Calculations on TlMn(BO₃)₂ (P1̄) with r2SCAN+U yield a m_e* (DOS) of 6.3 m_0, an effective density of states at the conduction band edge at 300 K of 4e+20 per cm³, an energy offset of the next same-spin conduction band of 0.79 eV, a hole effective mass of 4.1 m_0, a hole DOS mass m_dh of 5.7 m_0 and an effective DOS N_v (T = 300 K) of 3.4e+20 per cm³.
Calculations on RbPaO3 (Pm-3m) with r2SCAN shifted to the HSE06 gap yield a long-wavelength refractive index of 1.94, an ion-clamped dielectric constant of 3.77, a n at 589 nm of 1.98, an Abbe number (ν_d) of 37, a threshold energy for direct absorption of 1 per micrometer of 5.68 eV and a theoretical absorption onset relative to the band gap of 0.70 eV.
Experiment gives CsF (Fm-3m) a band gap of 10.0 eV. Calculations on rocksalt CsF (Fm3̄m) with WC yield a theoretical band gap of 5.41 eV.
Calculations on CaSeO₄ (I4₁/amd) with hybrid DFT (HSE06) yield a theoretical smallest direct gap of 5.84 eV and a theoretical electronic band gap E_g with SOC included of 5.85 eV.
Calculations on K₂LaSbTe₄ (P2/m) with r2SCAN+rVV10 yield a centre of gravity of the occupied Sb 5s states with respect to the top of the valence band of -8.20 eV, an antimony 5p occupation number per atom of 2.6, a tellurium 5s occupation number per atom of 1.8, a centre of gravity of the occupied Te 5s states with respect to the top of the valence band of -9.98 eV, a tellurium 5p occupation number per atom of 4.7 and a centre of gravity of the occupied Te 5p states with respect to the top of the valence band of -1.39 eV.
Calculations on Ni7PtSn8 (P-3m1) (-2.25% uniaxial strain along [1-100]) with DFT (PBEsol) yield an average DOS within approximately ±0.4 eV of the Fermi level of 0.454 states/eV per atom, an E_strained − E_unstrained of 3.079 meV per atom and a σ (uniaxial, tension positive) of -2.594 GPa.
Calculations on Au2HgSiSe4 (I-42m) with vdW-DF2 (remark: without LO-TO splitting) yield a highest Γ-point phonon frequency of 318 cm⁻¹.
With LDA+U, we obtain for fluorite-type CrO₂ (Fm3̄m) a maximum spin magnetic moment on a single atom of 2.335 Bohr magnetons.
Calculations on LaZr₂Zn (P4/mmm) with DFT (r2SCAN) yield a mass density of 6.913 g cm⁻³, an average nearest-neighbor distance ⟨d_NN⟩ of 2.997 angstrom, an a-axis length of 3.338 angstrom, a lattice constant c of 8.335 angstrom and a mean bond length between the Zr site and its 13 nearest neighbours of 3.230 angstrom.
With r2SCAN+U, we obtain for Mn₆O₅F₇ (C2) a volume dependence of the magnetic moment, ∂ln m/∂ln V of 0.06 and an inverse volume compressibility of 123 GPa.
With DFT (LDA), we obtain for Hf₃Al₄B₂ (R32) (remark: doubtful: the cell and its end members may not have kept one structure) a mixing energy relative to HfB₂ and HfAl₂ in the P6/mmm structure of 356.5 meV per atom.
With DFT (r2SCAN), we obtain for Pd2Ag2Zn (I4/mmm) an ε_1 at 633 nm of -6.5 and an imaginary part of the dielectric function at 633 nm of 14.
Calculations on CaPdP₂O₇ (Imma) (at 300 K) with DFT (r2SCAN) yield a lattice thermal conductivity along the a axis of 4.2 W/(m K), a phonon thermal conductivity along b of 3.2 W/(m K) and a lattice thermal conductivity κ_l in the c direction of 3.9 W/(m K).
Calculations on RaTiO₃ (Pm3̄m) with hybrid DFT (HSE06) yield a theoretical smallest direct gap of 3.03 eV, a theoretical electronic band gap E_g with SOC included of 2.79 eV and a theoretical lowest direct bandgap including spin-orbit interaction of 2.79 eV.
Calculations on ZrTa₂Ir₂Ga₂ (R3̄m) with DFT (r2SCAN) yield a density of electronic states at ε_F of 0.20 per eV per atom.
Calculations on C₁₂H₁₅NO₅ (P2₁) with r2SCAN+rVV10 yield a dE_g/dP of -125 meV/GPa, a theoretical dE_g/d ln V of 1.74 eV, a theoretical hydrostatic deformation potential of the lowest direct gap (dE/d ln V) of 1.72 eV and an inverse volume compressibility of 13.9 GPa.